Computed values

compound  space group  theory  result
lithium scandium pyrophosphate  P21, #4  r2SCAN meta-GGA  largest linear electro-optic coefficient 1.88 pm/V; largest EO figure of merit n³r 8.20 pm/V; maximum n³r/ε with ε along the applied field 1.23 pm/V
Cu3NbSeS3  R3m, #160  r2SCAN meta-GGA  largest linear electro-optic coefficient 0.98 pm/V; largest EO figure of merit n³r 15.6 pm/V; maximum n³r/ε with ε along the applied field 2.35 pm/V
Ca11Si4O18S  I4/mmm, #139  r2SCAN meta-GGA  largest linear electro-optic coefficient 0.00 pm/V; largest EO figure of merit n³r 0.00 pm/V; maximum n³r/ε with ε along the applied field 0.00 pm/V
Na6PbO5  I4mm, #107  r2SCAN meta-GGA  largest linear electro-optic coefficient 3.79 pm/V; largest EO figure of merit n³r 22.0 pm/V; maximum n³r/ε with ε along the applied field 2.55 pm/V
AlSiP  R3m  r2SCAN meta-GGA  largest linear electro-optic coefficient 1.20 pm/V; largest EO figure of merit n³r 33.8 pm/V; maximum n³r/ε with ε along the applied field 3.09 pm/V
Ba2MoO5  Pna21, #33  r2SCAN meta-GGA  largest linear electro-optic coefficient 7.80 pm/V; largest EO figure of merit n³r 72.5 pm/V; maximum n³r/ε with ε along the applied field 2.45 pm/V
Ba3B6O11(OH)2  Pc, #7  r2SCAN meta-GGA  largest linear electro-optic coefficient 1.24 pm/V; largest EO figure of merit n³r 5.90 pm/V; maximum n³r/ε with ε along the applied field 0.71 pm/V
CaAlO(BO3)  Ccc2, #37  r2SCAN meta-GGA  largest linear electro-optic coefficient 0.87 pm/V; largest EO figure of merit n³r 3.71 pm/V; maximum n³r/ε with ε along the applied field 0.44 pm/V
tantalum(V) oxide  C2/m, #12  r2SCAN+rVV10  largest linear electro-optic coefficient 0.00 pm/V; largest EO figure of merit n³r 0.00 pm/V; maximum n³r/ε with ε along the applied field 0.00 pm/V
RbVO2(SO4)  P212121, #19  r2SCAN meta-GGA  largest linear electro-optic coefficient 0.52 pm/V; largest EO figure of merit n³r 2.95 pm/V; maximum n³r/ε with ε along the applied field 0.43 pm/V
ordered Ba0.5Ca1.5Si5O3N6  P1, #1  r2SCAN meta-GGA  largest linear electro-optic coefficient 1.53 pm/V; largest EO figure of merit n³r 10.8 pm/V; maximum n³r/ε with ε along the applied field 1.07 pm/V
magnesium tantalate  Pmn21, #31  r2SCAN meta-GGA  largest linear electro-optic coefficient 16.1 pm/V; largest EO figure of merit n³r 157 pm/V; maximum n³r/ε with ε along the applied field 5.57 pm/V
CaLaAsTe  R3m, #160  r2SCAN and r2SCAN+rVV10  largest linear electro-optic coefficient 1.74 pm/V; largest EO figure of merit n³r 43.4 pm/V; maximum n³r/ε with ε along the applied field 2.62 pm/V
BiVO4  C2  r2SCAN meta-GGA  largest linear electro-optic coefficient 12.7 pm/V; largest EO figure of merit n³r 117 pm/V; maximum n³r/ε with ε along the applied field 7.43 pm/V
ScInS3  Cmc21, #36  r2SCAN and r2SCAN+rVV10  largest linear electro-optic coefficient 4.01 pm/V; largest EO figure of merit n³r 73.5 pm/V; maximum n³r/ε with ε along the applied field 5.32 pm/V
BaSc2F8  C2, #5  r2SCAN meta-GGA  largest linear electro-optic coefficient 2.89 pm/V; largest EO figure of merit n³r 10.2 pm/V; maximum n³r/ε with ε along the applied field 0.92 pm/V
CaY2HfO6  R3, #146  r2SCAN meta-GGA  largest linear electro-optic coefficient 1.63 pm/V; largest EO figure of merit n³r 12.4 pm/V; maximum n³r/ε with ε along the applied field 0.86 pm/V
MgInAlTe4  I-4, #82  r2SCAN and r2SCAN+rVV10  largest linear electro-optic coefficient 5.29 pm/V; largest EO figure of merit n³r 99.3 pm/V; maximum n³r/ε with ε along the applied field 10.3 pm/V
Hg3Se2Cl2  I213, #199  r2SCAN and r2SCAN+rVV10  largest linear electro-optic coefficient 2.70 pm/V; largest EO figure of merit n³r 35.1 pm/V; maximum n³r/ε with ε along the applied field 2.48 pm/V; refractive index 2.351
Ag2SiTe3  Cc  r2SCAN and r2SCAN+rVV10  largest linear electro-optic coefficient 14.4 pm/V; largest EO figure of merit n³r 522 pm/V; maximum n³r/ε with ε along the applied field 41.4 pm/V
YBi3V4O16  C222  r2SCAN meta-GGA  largest linear electro-optic coefficient 2.03 pm/V; largest EO figure of merit n³r 19.7 pm/V; maximum n³r/ε with ε along the applied field 0.50 pm/V
Mg2InNbN4  Pmn21, #31  r2SCAN meta-GGA  largest linear electro-optic coefficient 1.33 pm/V; largest EO figure of merit n³r 18.3 pm/V; maximum n³r/ε with ε along the applied field 1.63 pm/V
Al2Se2S  Imm2, #44  r2SCAN and r2SCAN+rVV10  largest linear electro-optic coefficient 2.40 pm/V; largest EO figure of merit n³r 27.6 pm/V; maximum n³r/ε with ε along the applied field 3.04 pm/V
CdZnS2  I-42d  r2SCAN meta-GGA  largest linear electro-optic coefficient 2.98 pm/V; largest EO figure of merit n³r 38.4 pm/V; maximum n³r/ε with ε along the applied field 4.28 pm/V